Computed values

Task: estimate the r2SCAN+U result for MnNbO4 in P-1 (element: H).
Answer: mean binding energy of H in the voids 0.98 eV per atom, swelling on filling with H 4.9 % and H atoms taken up per formula unit 0.5

Task: estimate the GGA-PBEsol result for WNbMo2 in Fm-3m.
Answer: density 12.26 g/cm³, mean distance to the nearest neighbour 2.742 Å, lattice constant a 6.332 Å and mean distance from the W site to its 8 nearest neighbours 2.742 Å